DFT results

r2SCAN gives PbZn7O8 [P3m1] (+1.5% biaxial strain in the (0001) plane) a volume of 13.0 Å³ per atom.
LDA gives Mg₂HgGe [Fm3̄m] a volume of 19.0 Å³ per atom.
LDA gives Zn₂SnTe₃ [P3̄m1] a volume of 24.1 Å³ per atom.
r²SCAN+rVV10 predicts that ScInSe₂ [P6₃/mmc] (under biaxial strain of -1% in the (0001) plane) has a volume of 24.5 Å³ per atom.
r2SCAN predicts that LaNb3O9 [C2/m] has a volume of 14.1 Å³ per atom.
r2SCAN gives Cs₂ScAlF₄Cl₄ [I4/mmm] a volume of 22.4 Å³ per atom.
PBEsol predicts that K2SF2Cl4 [I4/mmm] has a volume of 22.7 Å³ per atom.
r²SCAN+rVV10 predicts that FrKS [P4/nmm] has a volume of 36.0 Å³ per atom.